DFT results

glassy Zn-In-Sn-Si-O (cation ratio Zn:In:Sn:Si = 55:16:15:14)
functional: r²SCAN+rVV10
remark: a learned potential made the glass
specific heat capacity in the harmonic approximation at 500 K: 0.536 J/g·K
specific heat capacity in the harmonic approximation at 600 K: 0.554 J/g·K

amorphous Sb36Ge22S42
functional: r²SCAN+rVV10
remark: a learned potential made the glass
specific heat capacity in the harmonic approximation at 500 K: 0.331 J/g·K
specific heat capacity in the harmonic approximation at 600 K: 0.334 J/g·K

amorphous B39H35N26 at 2.630 g/cm³
functional: r²SCAN+rVV10
remark: a learned potential made the glass; the glass is under strong stress
specific heat capacity in the harmonic approximation at 500 K: 1.62 J/g·K
specific heat capacity in the harmonic approximation at 600 K: 1.86 J/g·K

glassy HZO (Zr:Hf = 93:7)
functional: r²SCAN+rVV10
remark: a learned potential made the glass
specific heat capacity in the harmonic approximation at 500 K: 0.518 J/g·K
specific heat capacity in the harmonic approximation at 600 K: 0.535 J/g·K

amorphous Al82Zr13Ta5 oxide
functional: r²SCAN+rVV10
remark: a learned potential made the glass
specific heat capacity in the harmonic approximation at 100 K: 0.189 J/g·K
specific heat capacity in the harmonic approximation at 150 K: 0.329 J/g·K
specific heat capacity in the harmonic approximation at 200 K: 0.451 J/g·K
specific heat capacity in the harmonic approximation at 250 K: 0.550 J/g·K
specific heat capacity in the harmonic approximation at 300 K: 0.628 J/g·K
specific heat capacity in the harmonic approximation at 400 K: 0.734 J/g·K

glassy Ti-Bi-O (cation ratio Ti:Bi = 54:46)
functional: r²SCAN+rVV10
remark: a learned potential made the glass
specific heat capacity in the harmonic approximation at 500 K: 0.416 J/g·K
specific heat capacity in the harmonic approximation at 600 K: 0.429 J/g·K

glassy Si0.125C0.787N0.088:H (20 at.% H, 2.733 g/cm3)
functional: r²SCAN+rVV10
remark: a learned potential made the glass; the glass is under strong stress
specific heat capacity in the harmonic approximation at 100 K: 0.125 J/g·K
specific heat capacity in the harmonic approximation at 150 K: 0.270 J/g·K
specific heat capacity in the harmonic approximation at 200 K: 0.431 J/g·K
specific heat capacity in the harmonic approximation at 250 K: 0.594 J/g·K
specific heat capacity in the harmonic approximation at 300 K: 0.751 J/g·K
specific heat capacity in the harmonic approximation at 400 K: 1.03 J/g·K

glassy Al-La-Si-O (cation ratio Al:La:Si = 62:29:9)
functional: r²SCAN+rVV10
remark: a learned potential made the glass
specific heat capacity in the harmonic approximation at 100 K: 0.201 J/g·K
specific heat capacity in the harmonic approximation at 150 K: 0.308 J/g·K
specific heat capacity in the harmonic approximation at 200 K: 0.396 J/g·K
specific heat capacity in the harmonic approximation at 250 K: 0.466 J/g·K
specific heat capacity in the harmonic approximation at 300 K: 0.521 J/g·K
specific heat capacity in the harmonic approximation at 400 K: 0.597 J/g·K